1. cubic SrVO<sub>3</sub>: r²SCAN electron mean free path–resistivity product λρ_0 19.0 10⁻¹⁶ Ω m², (ρλ)_min (best transport axis) 19.0 10⁻¹⁶ Ω m², worst-axis ρλ product 19.0 10⁻¹⁶ Ω m², degree of current spin polarization (negative when minority-spin dominated) 100 %